{"compound": "CuAg4Zn5", "space_group": "P4/mmm", "method": "r2SCAN", "shear modulus [GPa]": 27.2, "Young's modulus [GPa]": 75.4, "Poisson ratio": 0.39, "density [g/cm³]": 9.17, "hydrostatic bulk modulus [GPa]": 111, "universal anisotropy index": 14}
{"compound": "grattarolaite (Fe₃O₃(PO₄))", "space_group": "R3m", "experiment": "density = 4.06 g/cm³ (single crystal, 298 K, X-ray diffraction)", "method": "r2SCAN+U", "shear modulus [GPa]": 53.8, "Young's modulus [GPa]": 145, "Poisson ratio": 0.34, "density [g/cm³]": 4.03, "hydrostatic bulk modulus [GPa]": 153, "universal anisotropy index": 0.29}